First-principles data

r²SCAN+rVV10 gives BeZn4SSe4 (R3m) a unit-cell volume (hexagonal axes) of 622.5 Å³ and a number of formula units Z of 3.

HSEsol predicts that Cs20As4TeS15F8 (Cm) has a unit cell volume (96 atoms) of 3423 Å³.

DFT-r2SCAN predicts that In3Al2AsSb4 (R3m) has a conventional cell volume (hexagonal axes) of 943.2 Å³ and a number of formula units Z of 3.

DFT-PBEsol gives LaAlGeH (P4/nmm) a cell volume (8 atoms) of 138.6 Å³.

DFT-PBEsol gives AgCu5Sn2 (Pm) a unit cell volume of 234.4 Å³ and a number of formula units Z of 2.

DFT-PBEsol predicts that Ag3Zn3InSn (Pm) has a volume of the conventional unit cell (Z = 1) of 146.2 Å³.

DFT-r2SCAN gives NiAuZn4 (C2/m) a unit-cell volume of 164.5 Å³ and a number of formula units Z of 2.

optB88-vdW gives Rb2LuScS4 (P-3m1) a volume of the unit cell of 202.2 Å³ and a number of formula units Z of 1.

MACE-MPA-0 (machine-learned potential) gives Nb3Zr2N5 (R-3m) a unit cell volume (hexagonal axes, 30 atoms) of 344.5 Å³ and a volume per atom of 11.48 Å³.

r²SCAN+U predicts that Rb2Os2Mo6O27 (P-3) has a conventional cell volume of 687.1 Å³, a number of formula units Z of 1 and a volume per atom of 18.57 Å³.

DFT-PBEsol predicts that TiBiRu2O6 (R3) has a cell volume V (hexagonal axes, Z = 3) of 346.1 Å³.

DFT-PBEsol gives Ag2HgGeS2Se2 (P1) a unit-cell volume (Z = 1) of 191.8 Å³.

DFT-r2SCAN gives AlPuO3 (Pm-3m) a conventional cell volume (Z = 1) of 52.50 Å³ and a volume per atom of 10.50 Å³.

DFT-PBEsol predicts that PtCu3 (Fmmm) has a volume of the conventional unit cell (16 atoms) of 197.7 Å³ and a volume per atom of 12.35 Å³.

DFT-r2SCAN gives WSb2 (C2/m) a unit cell volume of 258.5 Å³, a number of atoms in the cell of 12 and a volume per atom of 21.54 Å³.

r²SCAN+rVV10 gives Na3Bi2ScSe6 (C2/m) a unit-cell volume (Z = 2) of 604.1 Å³ and a volume per atom of 25.17 Å³.

PET-MAD-S 1.6 (machine-learned potential) gives Al5P2As2Sb (R3m) a volume of the unit cell (hexagonal axes) of 694.1 Å³ and a number of formula units Z of 3.

DFT-r2SCAN gives RhNiAl2 (P4/mmm) a cell volume V of 50.03 Å³ and a number of formula units Z of 1.

PET-OMAD-S (machine-learned potential) gives 1T-RhTe2 (P-3m1) a conventional cell volume (Z = 1) of 69.86 Å³.

r²SCAN+rVV10 gives TaNbO5 (Cm) a volume of the conventional unit cell (Z = 2) of 193.5 Å³.

DFT-PBEsol predicts that Mg2MoN2F (P-6m2) has a cell volume of 67.91 Å³ and a number of atoms in the cell of 6.

DFT-PBEsol gives MgMnIn4Se3S5 (Cm) a cell volume V of 645.6 Å³ and a number of atoms in the cell of 28.

DFT-r2SCAN predicts that Co (P4132) has a volume of the unit cell (20 atoms) of 218.2 Å³ and a volume per atom of 10.91 Å³.

r²SCAN+rVV10 predicts that AuScTe3 (Pnma) has a cell volume V (20 atoms) of 585.8 Å³.

DFT-r2SCAN gives anti-Ruddlesden–Popper Ca4Bi2O a volume of the unit cell (Z = 2) of 370.3 Å³ and a volume per atom of 26.45 Å³.

r²SCAN+U gives Cs2Zn3PuF12 (C2/m) a conventional cell volume of 618.1 Å³ and a number of formula units Z of 2.

DFT-r2SCAN predicts that Ba2Si3O6(TeO3)2 (P213) has a volume of the conventional unit cell (76 atoms) of 1104 Å³.

PBE+U predicts that NaLaCo2F8 (I422) has a unit cell volume of 333.4 Å³ and a number of formula units Z of 2.

MACE-MPA-0 (machine-learned potential) gives ordered PbZr0.5Ti0.5O3 (Fm-3m) a unit cell volume of 546.0 Å³ and a number of atoms in the cell of 40.

DFT-PBEsol predicts that ordered HfTa0.5Nb0.5N2 (P3m1) has a cell volume V of 87.16 Å³, a number of atoms in the cell of 8 and a volume per atom of 10.90 Å³.

DFT-r2SCAN gives rutile GeO2 (P42/mnm) (remark: doubtful: the cell isn't fully relaxed) a volume of the unit cell (Z = 2) of 56.08 Å³.

DFT-HSE06 gives InBiSi2O7 (C2) a cell volume V (Z = 2) of 281.1 Å³.